Computed values

[DFT (r2SCAN)] InSbO4 [P3121, No. 152]: conventional cell volume = 298.3 Å³, number of atoms in the cell = 18
[DFT (r2SCAN)] CuGa5Se8 [P-42m, No. 111]: unit cell volume = 334.6 Å³, number of atoms in the cell = 14